{"formula": "CsCeBr4", "sg": "Cmcm", "xc": "r2SCAN+U shifted to the HSE06 gap", "long-wavelength index of refraction": 1.62, "high-frequency dielectric constant": 2.61, "index of refraction n for 589 nm light": 1.64, "birefringence Δn at long wavelengths": 0.019, "Δn at 589 nm": 0.020, "Abbe's number": 45}